DFT results

CuS (space group P42/mmc) was studied in PET-OMAD-S (machine-learned potential), where its volume of the conventional unit cell (4 atoms) equals 68.87 Å³.

Eu3ZrBi3Sb2 (space group P63/mcm) was studied in PBE+U, where its volume of the unit cell (18 atoms) equals 549.9 Å³.

Within PBEsol, CsCl-type TiCu is found to have a conventional cell volume of 28.12 Å³, a number of atoms in the cell of 2 and a volume per atom of 14.06 Å³.

Within HSE06, orthorhombic Hf$_{2}$WC$_{2}$N (space group Imm2, No. 44) is found to have a volume of the conventional unit cell of 137.1 Å³ and a number of formula units Z of 2.

Within r2SCAN, rhombohedral Cs$_{3}$Ru$_{2}$O$_{8}$ (space group R$\bar{3}$m, No. 166) is found to have a unit cell volume (hexagonal axes) of 821.7 Å³, a number of atoms in the cell of 39 and a volume per atom of 21.07 Å³.

Within r2SCAN, tetragonal CuIr$_{2}$O$_{6}$ (space group P4$_{2}$/mnm, No. 136) is found to have a unit cell volume (Z = 2) of 186.3 Å³.

Within r²SCAN+rVV10, orthorhombic LiBC$_{3}$ (space group Pmm2, No. 25) is found to have a volume of the unit cell of 87.50 Å³ and a number of atoms in the cell of 10.

Within PBEsol, orthorhombic Co$_{3}$Ag (space group Pmmn, No. 59) is found to have a unit cell volume of 96.44 Å³ and a number of formula units Z of 2.

Within PBEsol, rhombohedral Co$_{4}$As$_{4}$Te$_{3}$Se (space group R3, No. 146) is found to have a unit cell volume (hexagonal axes) of 605.6 Å³, a number of formula units Z of 3 and a volume per atom of 16.82 Å³.

Within PET-OMat-S (machine-learned potential), orthorhombic W$_{3}$Ag (space group Immm, No. 71) is found to have a volume of the unit cell of 131.8 Å³ and a number of atoms in the cell of 8.

Within r²SCAN+D3(BJ), orthorhombic Cs$_{3}$H$_{2}$F (space group Immm, No. 71) is found to have a unit cell volume (12 atoms) of 355.2 Å³.

3R-Lu$_{2}$CCl$_{2}$ was studied in r²SCAN+D3(BJ), where its cell volume (hexagonal axes, Z = 3) equals 301.4 Å³.

Within PBE, orthorhombic LaCrSe$_{3}$ (space group Pnma, No. 62) is found to have a unit cell volume of 452.8 Å³ and a number of formula units Z of 4.

monoclinic Cs$_{3}$LaF$_{6}$ (space group P2$_{1}$/c, No. 14) was studied in PBE, where its cell volume V (Z = 2) equals 531.2 Å³ and its volume per atom equals 26.56 Å³.

Within r2SCAN, tetragonal Ti$_{2}$CuSi$_{2}$ (space group P4/mbm, No. 127) is found to have a volume of the conventional unit cell (Z = 2) of 141.6 Å³.

orthorhombic PdSnSb$_{2}$ (space group Cmmm, No. 65) was studied in HSE06, where its volume of the conventional unit cell equals 195.0 Å³ and its number of formula units Z equals 2.

tetragonal PdB (space group P4/nmm, No. 129) was studied in TM, where its unit cell volume (Z = 2) equals 43.37 Å³.

Within PET-MAD-S 1.6 (machine-learned potential), Ti3AlGe2 (space group P63/mmc) is found to have a unit cell volume of 211.8 Å³, a number of formula units Z of 2 and a volume per atom of 17.65 Å³.

monoclinic Ta$_{4}$ZrNbC$_{2}$N$_{4}$ (space group Cm, No. 8) was studied in PBEsol, where its volume of the unit cell (Z = 2) equals 282.5 Å³.

Within r²SCAN+SOC, antiperovskite Ba$_{3}$SnO (space group Pm$\bar{3}$m, No. 221) is found to have a cell volume V (Z = 1) of 163.5 Å³.

Within PBE, PbB2GeO6 (space group R-3) is found to have a unit cell volume (hexagonal axes) of 345.7 Å³ and a number of formula units Z of 3.

delafossite copper tantalum nitride (space group R$\bar{3}$m, No. 166) was studied in r2SCAN, where its unit cell volume (hexagonal axes) equals 149.1 Å³ and its number of formula units Z equals 3.

Within HSE06, Na2BaSiSe4 (space group I-42m) is found to have a volume of the conventional unit cell (16 atoms) of 451.9 Å³ and a volume per atom of 28.24 Å³.

Y2Sc3Ni3 (space group C2/m) was studied in r2SCAN, where its volume of the unit cell equals 649.0 Å³, its number of atoms in the cell equals 32 and its volume per atom equals 20.28 Å³.